According to MACE-MPA-0 (machine-learned potential), AlGa3P4 (Cm) has a unit cell volume of 332.2 Å³ and a number of formula units Z of 2.
At the DFT-PBEsol level, BiInS2 (R-3m) shows a unit cell volume (hexagonal axes, 12 atoms) of 301.1 Å³.
At the DFT (r2SCAN) level, MgRbSb (P4/nmm) shows a unit cell volume of 205.1 Å³ and a number of formula units Z of 2.
According to DFT (LDA), InCu2Rh (I-4m2) has a unit cell volume of 109.1 Å³, a number of formula units Z of 2 and a volume per atom of 13.63 Å³.